Calculated properties

compound	space group	system	method	result
EuRh3C	Pm-3m, #221	Mössbauer signal from 151Eu nuclei	r²SCAN	Eu Mössbauer isomer shift with respect to EuF3 0.3 mm/s
ordered In0.5Al0.5BSbP	Pmm2, #25	-	GGA-PBEsol	v_t (polycrystal) 1.905 km/s; Debye temperature Θ_D from the average sound velocity 237.8 K